First-principles data

* Cs2LiGaAs2 (Ibam): r²SCAN+rVV10 calculated minimum direct energy gap 1.47 eV
* Cu2HgSiTeS3 (Cm): HSE06 hybrid DFT calculated minimum direct energy gap 1.34 eV, D_calc 5.58 g/cm^3, energy relative to competing phases 82 meV per atom
* In6SnTe10 (C2): HSE06 hybrid DFT calculated minimum direct energy gap 1.55 eV, calculated band gap including spin-orbit coupling 1.33 eV, calculated SOC-corrected minimum direct gap 1.43 eV
* InGaF6 (R-3): HSE06 hybrid DFT calculated minimum direct energy gap 7.07 eV, calculated band gap including spin-orbit coupling 6.98 eV